r²SCAN run on YAg5 (F-43m) finished: Y 4d PDOS at E_F (states/eV/Y atom) = 1.33, Ag 4d PDOS at E_F (states/eV/Ag atom) = 0.075
r²SCAN run on LiCa2Mg2AlN4 (P-1) finished: electronic dielectric permittivity ε_el (r2SCAN meta-GGA) = 4.94